Compound  Symmetry  Method  Remark  Result
rhombohedral Nb14Pt2N13  #160  r2SCAN meta-GGA  -  total magnetic moment 0.00 μB per formula unit
monoclinic NbFeCa2O6  #14  r2SCAN+U  -  magnetic moment 0.00 μB/formula unit
orthorhombic Sn2FeK2O6  #20  PBE+U  another spin order may be lower  total magnetic moment per formula unit 4.00 μB
tetragonal CrCsTe2  #119  r2SCAN meta-GGA  the magnetic order is undecided  net moment per formula unit 3.0 μB